First-principles data

When triclinic Cl5 Li1 Sn2 (space group P1) is calculated with PBEsol, the conventional cell volume is 210.8 Å³ and the number of formula units Z is 1.
When MnGeO3 (space group Pbca) is calculated with r2SCAN+U, the volume of the unit cell is 982.4 Å³, the number of atoms in the cell is 80 and the volume per atom is 12.28 Å³.